Compound; Symmetry; Case; Method; Remark; S at carrier concentration 1e+18 cm⁻³ and T = 600 K [μV K⁻¹]; S at carrier concentration 1e+19 cm⁻³ and T = 600 K [μV K⁻¹]; S at carrier concentration 1e+20 cm⁻³ and T = 600 K [μV K⁻¹]; S at carrier concentration 1e+21 cm⁻³ and T = 600 K [μV K⁻¹]
InAl2Sb3; Cc; electrons as charge carriers; HSE06+SOC; -; -593; -396; -215; -88
Ca3AsP; P21/c; electrons; r²SCAN+SOC; The undoped crystal's own electrons and holes change the coefficient by 10 μV/K or more up to 10¹⁸ per cm³ at 900 K, and the second set's often at heavier doping and lower temperature too. Those values hang on the gap, and on giving electrons and holes the same relaxation time. r2SCAN usually makes a gap too narrow. HSE06 gives these bands a gap of 1.48 eV; -695; -497; -307; -132
Ca2Nb2O7; C2/m; p-type transport; HSE06+SOC; -; 834; 636; 438; 245
AgTiF5; Immm; p-type transport; HSE06+SOC; -; 821; 623; 424; 226
BaSrCu2S2F2; P4mm; electrons as charge carriers; HSE06+SOC; -; -575; -377; -183; -42
YP7; P2_1/c; p-type transport; HSE06+SOC; -; 653; 455; 259; 82
InBF4; Pnma; p-type transport; r²SCAN+SOC; The holes are so heavy that they may hop rather than move in bands, which the calculation assumes; 874; 675; 477; 278
red lead (Pb3O4); -; p-type transport; r²SCAN+SOC; -; 727; 529; 332; 139